Calculated properties

| crystal | space group | system | method | remark | result |
|---|---|---|---|---|---|
| rhombohedral Bi₇Ba₃K₄O₂₁ | R3̄m | - | r2SCAN+rVV10 | - | V/N 15.3 Å^3/atom |
| orthorhombic AuLaBaTeSe₂ | Cmcm | lanthanum vacancy | HSE06 | further charges may be stable | trap level Et − Ev (3-/+) 0.39 eV; trap depth Ec − Et (3-/+) 1.37 eV |
| monoclinic ScAgSi₂O₆ | C2/c | at T = 300 K | r2SCAN | - | median velocity of phonons carrying heat along the worst-conducting direction 1.6 km s⁻¹; median lifetime of heat-carrying phonons along the direction of lowest thermal conductivity 3.6 ps |
| triclinic CuLi₆B₄O₁₀ | P1̄ | - | Boltzmann equation in the hybrid HSE06 | - | off-diagonal fraction κOD/κL at room temperature from phonon Boltzmann transport at the HSE06 level 18.65 %; average phonon linewidth as a percentage of frequency at room temperature from a BTE calculation at the HSE06 level 3.97 % |
| monoclinic barium calcium carbonate | P2₁/m | antisite calcium on the barium sublattice, under the most favorable growth conditions for the defect | r2SCAN with HSE06 band edges | - | formation energy at the VBM for charge state +1 -0.58 eV; formation energy at the VBM for charge state 0 0.51 eV; formation energy at the VBM for charge state -1 6.18 eV; formation energy at the VBM for charge state -2 11.59 eV; formation energy at the VBM for charge state -3 17.97 eV |
| trigonal Pt₂CaO₆ | P3̄1m | - | r2SCAN | - | ⟨q_Bader⟩(Ca) 1.67 e; ⟨q_Bader⟩(Pt) 1.83 e; ⟨q_Bader⟩(O) -0.89 e |
| hexagonal GaBNAs | P6̄m2 | +1% biaxial strain parallel to (0001), zero out-of-plane strain | HSE06+D3(BJ) | - | computed lowest direct bandgap 0.642 eV |
| orthorhombic tungsten hemicarbide | Pbcn | - | r2SCAN | - | magnetic moment 0.00 μB/atom |